1. BaPb2IF5 (P4/nmm): r2SCAN energy above hull 0.0 meV/atom, cohesive energy 4.32 eV/atom, density 7.02 g/cm³, formation energy with spin-orbit coupling -2.764 eV/atom
2. ordered ZrBr0.5Cl1.5 (P-6m2): r²SCAN+rVV10 energy above hull 8 meV/atom, cohesive energy 4.80 eV/atom, density 4.57 g/cm³